First-principles data

LiTlInNbTe4 (space group I222) by PBEsol -> unit cell volume (Z = 2) 485.8 Å³, volume per atom 30.36 Å³
Ca2PAt (space group R-3m) by PET-MAD-S 1.6+D3(BJ) (machine-learned potential) -> volume of the unit cell (hexagonal axes, Z = 3) 365.3 Å³
rock salt CaO by PBEsol -> cell volume (8 atoms) 108.9 Å³
Sr11Te9Cl4 (space group R-3m) by r2SCAN+rVV10 -> volume of the unit cell (hexagonal axes, 72 atoms) 2514 Å³
Sc2TaBC (space group C2) by r²SCAN -> unit-cell volume 308.8 Å³, number of formula units Z 4
Hf4PtAg (space group P4/mmm) by rMS-RPBEl -> volume of the unit cell (6 atoms) 118.4 Å³
SrV2PdO8 (space group P-3) by LC-ωPBE -> conventional cell volume (12 atoms) 163.9 Å³, volume per atom 13.66 Å³
ScTiPd3 (space group I4mm) by r²SCAN -> conventional cell volume 162.6 Å³, number of formula units Z 2, volume per atom 16.26 Å³
TiV2C2 (space group Immm) by r²SCAN -> unit-cell volume 110.5 Å³, number of atoms in the cell 10, volume per atom 11.05 Å³
Ta2MoFe (space group Fm-3m) by EAM (force field) -> cell volume V 247.1 Å³, number of formula units Z 4
Ba2SrSn3O9 (space group Cmmm) by r²SCAN -> cell volume 415.7 Å³, number of atoms in the cell 30, volume per atom 13.86 Å³
MgSnF6 (space group R-3) by r2SCAN+rVV10 -> unit cell volume (hexagonal axes, 24 atoms) 304.3 Å³, volume per atom 12.68 Å³
Mg12Zn7Al2 (space group P-3) by r²SCAN -> conventional cell volume (Z = 1) 389.6 Å³
In3Al2As5 (space group Cm) by SevenNet-0 (machine-learned potential) -> unit cell volume 540.2 Å³, number of formula units Z 2
Ta2Nb3V (space group R-3m) by PET-OMat-S (machine-learned potential) -> volume of the unit cell (hexagonal axes) 324.1 Å³, number of formula units Z 3
Ba3Lu2WO9 (space group P-3m1) by r²SCAN -> volume of the unit cell 224.8 Å³, number of atoms in the cell 15